DFT results

## TiSi2-type Ge2Ti
r2SCAN results
energy above hull: 49 meV/atom
cohesive energy: 4.54 eV/atom
states at Fermi level: 0.33 per eV per atom
unenhanced Sommerfeld coefficient: 2.31 mJ/(mol K²)
density: 6.75 g/cm³
experimental value: density 6.69 g/cm³ (TiSi2 type, X-ray)

## B6Nd (Pm-3m)
r2SCAN results
energy above hull: 0.0 meV/atom
states at Fermi level: 0.10 per eV per atom
unenhanced Sommerfeld coefficient: 1.68 mJ/(mol K²)
density: 4.93 g/cm³
experimental value: density 4.95 g/cm³

## La2N2Se (C2/c)
r2SCAN results
vibrational entropy (50 K): 15.0 J/(mol K)
vibrational entropy (100 K): 49.5 J/(mol K)
vibrational entropy (200 K): 106.0 J/(mol K)
vibrational entropy (298 K): 146.0 J/(mol K)
vibrational entropy (600 K): 225.5 J/(mol K)
vibrational entropy (1000 K): 287.0 J/(mol K)

## AlCo5PtW (Amm2)
PBEsol+DMFT results
electronic heat capacity coefficient γ: 37.912 mJ/(mol K²)